{"compound": "titanium dioxide", "space_group": "I4/mmm, no. 139", "experiment": "TiO2 (phase not stated): band gap 3.0 eV (bulk)", "method": "HSE06", "calculated Eg [eV]": 3.11}
{"compound": "cubic perovskite neodymium aluminate", "space_group": "Pm3̄m, no. 221", "method": "r2SCAN", "modulus of elasticity in shear [GPa]": 156, "Young's modulus E [GPa]": 378}
{"compound": "KPaTiO₅", "space_group": "C2/c, no. 15", "method": "r2SCAN", "energy above the convex hull [meV per atom]": 34, "atomization energy per atom [eV/atom]": 6.60, "crystal density [g/cc]": 4.92, "spin-orbit-corrected formation energy per atom [eV/atom]": -3.355}
{"compound": "yttrium thiophosphate", "space_group": "I4₁/acd, no. 142", "system": "F replacing S, site 32g at 0.09 0.11 0.0, in the growth that favours it most", "method": "r2SCAN with HSE06 band edges", "formation energy with the Fermi level at midgap [eV]": 1.27}
{"compound": "Ga3AlO6", "space_group": "R-3", "system": "Mg on Al's site", "method": "r2SCAN with HSE06 band edges", "emission FWHM at room temperature for electron capture in charge state 0 [eV]": 0.72}
{"compound": "palladium iodate", "space_group": "Pbca, no. 61", "system": "Cl replacing O, site 8c at 0.12 0.68 0.61, in equilibrium with the phases into which the crystal would decompose", "method": "r2SCAN+rVV10 with HSE06 band edges", "charge-state +1 formation energy (EF at the VB maximum) [eV]": 0.78, "charge-state 0 formation energy (EF at the VB maximum) [eV]": 2.36, "charge-state -1 formation energy (EF at the VB maximum) [eV]": 4.16}
{"compound": "TeS", "space_group": "P1, no. 1", "system": "Br replacing S (site 1 of 3), 16.7% Br", "method": "LDA", "calculated HOMO-LUMO energy gap ΔEHL [eV]": 0.000}
{"compound": "Ag(111) bonded to YAlO₃(100)", "method": "r2SCAN+rVV10", "remark": "this method failed a lab check: a work of adhesion's change between two substrates", "work of separation (WoS) [J m⁻²]": 0.87, "work of adhesion (capped at twice the metal surface energy) [J m⁻²]": 0.87, "wetting angle [°]": 107}
{"compound": "YCuMgSe3", "space_group": "P21/m", "system": "electrons", "method": "r2SCAN+SOC", "remark": "The undoped crystal's own electrons and holes change the coefficient by 10 μV/K or more up to 10¹⁸ per cm³ at 900 K, and the second set's often at heavier doping and lower temperature too. Those values hang on the gap, and on giving electrons and holes the same relaxation time. r2SCAN usually makes a gap too narrow", "Seebeck coefficient α for a doping density of 1e+18/cm³ at 600 K [μV K⁻¹]": -498, "Seebeck coefficient α for a doping density of 1e+19/cm³ at 600 K [μV K⁻¹]": -303, "Seebeck coefficient α for a doping density of 1e+20/cm³ at 600 K [μV K⁻¹]": -128}
{"compound": "Ba₃CuScZrO₇", "space_group": "P4/nmm, no. 129", "method": "r2SCAN", "calculated Eg [eV]": 2.51}
{"compound": "CaAl₂Ge₂O₈", "space_group": "P3̄, no. 147", "system": "(0001) face, outermost layer a half-occupied layer of Ca, subsurface 3 O", "method": "r2SCAN", "isotropic part of the surface stress tensor (positive for tension) [N/m]": -2.8}
{"compound": "Sc₂GaGe", "space_group": "Amm2, no. 38", "method": "r2SCAN", "mean atomic volume [Å^3/atom]": 19.4}
{"compound": "Nb₅Pd₄P₄", "space_group": "I4/m, no. 87", "system": "(110) face, outermost layer Pd, subsurface NbP", "method": "r2SCAN", "isotropic part of the surface stress tensor (positive for tension) [N/m]": 1.2}
{"compound": "Zr3TiN4", "space_group": "R-3m", "method": "anisotropic Eliashberg theory in PBEsol", "superconducting critical temperature Tc (anisotropic Migdal–Eliashberg) [K]": 8.9}
{"compound": "cubic double perovskite barium magnesium tungstate", "system": "(110) face, outermost layer 2 O, subsurface Ba₂MgWO₂, from the bulk band edges", "method": "r2SCAN", "CBM depth below vacuum [eV]": 2.89}
{"compound": "ZnAg₇", "space_group": "Fm3̄m, no. 225", "method": "PBEsol", "crystal density [g/cc]": 10.43, "average nearest-neighbor distance ⟨dNN⟩ [Å]": 2.848, "cell parameter a [Å]": 8.055, "avg. NN distance at the Ag site (12 neighbors) [Å]": 2.848}
{"compound": "Tl₂MnSb₂S₆", "space_group": "C2/m, no. 12", "method": "r2SCAN+rVV10", "magnitude of the Mn spin magnetic moment with spin-orbit coupling [μ_B]": 3.82, "total spin magnetic moment with spin-orbit coupling [μB per formula unit]": 3.24}
{"compound": "Ag₅Al₂", "space_group": "Immm, no. 71", "method": "r2SCAN", "unscreened Drude ħω_p [eV]": 7.01, "unscreened plasma energy (minimum over polarisation directions) [eV]": 6.57, "lowest-energy plasmon [eV]": 9.41, "plasmonic FOM (−Re ε/Im ε) at 633 nm": 1.1, "solar absorptance αs (opaque) [%]": 21, "T_vis of a 10 nm film [%]": 23}
{"compound": "Li3Sn", "space_group": "Fm-3m", "system": "(110) surface", "method": "r2SCAN", "E_surf [J m⁻²]": 0.69}
{"compound": "Mn₆RhPt", "space_group": "P4/mmm, no. 123", "method": "r2SCAN+SOC", "anisotropy constant K [MJ/m³]": 5.45, "magnetocrystalline anisotropy (MCA) [meV per magnetic atom]": 0.64, "anisotropy field [T]": 19, "hardness parameter κ": 3.59, "theoretical maximum energy product [kJ/m³]": 106, "net spin magnetization [T]": 0.73}
{"compound": "LiBaNbTe4", "space_group": "I-4", "method": "r2SCAN", "ε_elec from r2SCAN": 7.76}
{"compound": "Ga₄N₃As", "space_group": "P3m1, no. 156", "method": "r2SCAN+D3(BJ)-ATM", "mean atomic volume [Å^3/atom]": 13.7}
{"compound": "W3Si2O13", "space_group": "P31m", "method": "r2SCAN+U", "mean atomic volume [Å^3/atom]": 14.3}
{"compound": "Rb₃CrCl₆", "space_group": "R3̄c, no. 167", "system": "at 300 K", "method": "r2SCAN+U+rVV10", "50% thermal conductivity accumulation frequency [1/cm]": 24, "90% thermal conductivity accumulation frequency [1/cm]": 70}
{"compound": "Ni7Cu2", "space_group": "I4/mmm", "method": "r2SCAN", "formation energy from the elements [eV/atom]": 0.01}
{"compound": "In₃GaTe₃S", "space_group": "P1, no. 1", "method": "LDA", "mean atomic volume [Å^3/atom]": 25.9}
{"compound": "Ni₃Tl₂S₂", "space_group": "R3̄m, no. 166", "method": "r2SCAN", "density of states at the Fermi energy including spin-orbit interaction [per eV per atom]": 0.50}
{"compound": "In2Al5Sb7", "space_group": "I-4m2", "method": "PET-OMat-S+D3(BJ) (machine-learned potential)", "minimum optical phonon frequency ω_min at the Γ point (imaginary modes negative) [1/cm]": 32.49, "directionally averaged lattice thermal conductivity κL at room temperature [W/m-K]": 10.64, "300 K lattice thermal conductivity (LTC) transverse to the c axis [W/m-K]": 12.69, "isotopically pure lattice thermal conductivity κ_pure at room temperature, averaged over x, y and z [W/m-K]": 10.70}
{"compound": "CuCr₂PuO₈", "space_group": "Cmmm, no. 65", "method": "r2SCAN+U", "magnitude of the Cu spin magnetic moment with spin-orbit coupling [μ_B]": 0.83, "magnitude of the Cr spin magnetic moment with spin-orbit coupling [μ_B]": 1.97, "magnitude of the Pu spin magnetic moment with spin-orbit coupling [μ_B]": 2.29, "total spin magnetic moment with spin-orbit coupling [μB per formula unit]": 4.92}
{"compound": "ordered Zr₀.₇₅Ti₀.₂₅S₂", "space_group": "R3̄m, no. 166", "system": "CB electrons", "method": "HSE06+SOC", "Seebeck coefficient α for a doping density of 1e+18/cm³ at 600 K [μV K⁻¹]": -612, "Seebeck coefficient α for a doping density of 1e+19/cm³ at 600 K [μV K⁻¹]": -417, "Seebeck coefficient α for a doping density of 1e+20/cm³ at 600 K [μV K⁻¹]": -242, "Seebeck coefficient α for a doping density of 1e+21/cm³ at 600 K [μV K⁻¹]": -104}
{"compound": "VW₃", "space_group": "Immm, no. 71", "system": "(010) face", "method": "r2SCAN", "work function Φ [eV]": 4.80}
{"compound": "Rb₄Fe₂O₅", "space_group": "C2/c, no. 15", "method": "r2SCAN+U", "remark": "without LO-TO splitting", "highest optical phonon frequency at Γ [1/cm]": 752}